DFT results

r²SCAN predicts that Ni4PdPt3 (P4mm) has a cell volume V of 104.3 Å³, a number of atoms in the cell of 8 and a volume per atom of 13.04 Å³. r²SCAN+rVV10 predicts that KNaCl2 (I41/amd) has a cell volume V of 419.8 Å³ and a number of formula units Z of 4.